Simulation summary

r²SCAN+rVV10 predicts that LaSeF (Pnma) has a maximum phonon frequency of 392 cm⁻¹, a DOS-weighted average phonon frequency ωav of 163 cm⁻¹, a Debye temperature from the mean lattice vibrational frequency of 312 K, a largest phonon band gap of 13 cm⁻¹, a zero-point vibrational energy of 30.3 meV atom⁻¹ and a specific heat at constant volume at 298 K of 0.296 J/g·K.
r²SCAN+rVV10 gives hexagonal lanthanum(III) bromide (#176) (at a temperature of 300 K) a κL along a of 1.3 W/m-K, a lattice thermal conductivity along the b axis of 1.3 W/m-K and a phonon thermal conductivity parallel to c of 2.6 W/m-K.
r²SCAN predicts that Ba₂Pt₅Si₄ (#12) has a CIELAB lightness L* of 71, a redness (a*) of 2, a CIELAB b* (+ yellow, − blue) of 4 and a CIELAB chroma of 4.
r²SCAN gives Sr₄PtN (#15) an imaginary part of the dielectric constant due to interband transitions at 0.5 eV of 25, an imaginary part of the dielectric constant due to interband transitions at 0.75 eV of 30, an imaginary part of the dielectric constant due to interband transitions at 1 eV of 15, an imaginary part of the dielectric constant due to interband transitions at 1.25 eV of 11, an imaginary part of the dielectric constant due to interband transitions at 1.5 eV of 8.6 and an imaginary part of the dielectric constant due to interband transitions at 2 eV of 5.8.